Simulation summary

1. stannite-type ZnCu2SiTe4: AMSET without the carriers' screening of phonons (r2SCAN's bands fitted to HSE06's, with spin-orbit coupling) ratio of POP to total scattering rate for electrons in the pristine crystal at room temperature 85 %, AMSET n-type PF_best/PF_worst at room temperature and the optimal doping for the best axis 1.3, AMSET power factor at room temperature and optimal electron doping along the most favourable axis 16.7 μW/(cm K²), electrical conductivity at an electron concentration of 10¹⁹ cm⁻³ and 300 K (AMSET) 394 S/cm, AMSET carrier mobility at an n-type doping level of 10¹⁹ cm⁻³ and T = 300 K 246 cm²/Vs